* BaSrO2 (No. 51): PET-OMAD-S (machine-learned potential) conventional cell volume 147.8 Å³, number of atoms in the cell 8
* La2PbI2 (No. 166): DFT-LDA conventional cell volume (hexagonal axes, Z = 3) 569.0 Å³
* AgPdTe4 (No. 10): r2SCAN+rVV10 conventional cell volume 153.4 Å³, number of atoms in the cell 6
* Mg2AgGaTe4 (No. 121): DFT-LDA conventional cell volume 490.9 Å³, number of formula units Z 2
* MgB2C2 (No. 164): DFT (PBE) conventional cell volume 37.32 Å³, number of atoms in the cell 5
* ScGe2NbO8 (No. 119): DFT-LDA conventional cell volume 262.4 Å³, number of atoms in the cell 24
* In2GaTe2Se (No. 156): DFT (PBEsol) conventional cell volume 157.0 Å³, number of atoms in the cell 6
* LuTaO4 (No. 88): DFT (PBE) conventional cell volume 293.5 Å³, number of formula units Z 4, volume per atom 12.23 Å³
* LiNCO (No. 148): DFT (PBEsol) conventional cell volume (hexagonal axes) 943.9 Å³, number of formula units Z 18
* CaLaAuTe3 (No. 63): r2SCAN+rVV10 conventional cell volume (24 atoms) 738.5 Å³
* Sc2SeTe (No. 166): DFT-LDA conventional cell volume (hexagonal axes) 256.8 Å³, number of formula units Z 3
* ZnIn2Se2S2 (No. 216): r2SCAN meta-GGA conventional cell volume 1301 Å³, number of atoms in the cell 56, volume per atom 23.23 Å³
* NaLiCu2O4 (No. 2): LDA+U (remark: doubtful: it relaxed to a cell whose proportions differ from the given one's by over 8%) conventional cell volume (8 atoms) 77.09 Å³, volume per atom 9.636 Å³
* AgGaSeSO8 (No. 8): SevenNet-l3i5 (machine-learned potential) conventional cell volume (Z = 2) 338.9 Å³
* CaScPt2Zn (No. 119): BEEF-vdW conventional cell volume (Z = 2) 209.9 Å³, volume per atom 20.99 Å³
* double perovskite Ba2YSbO6 (No. 225): r2SCAN meta-GGA conventional cell volume (40 atoms) 600.0 Å³, volume per atom 15.00 Å³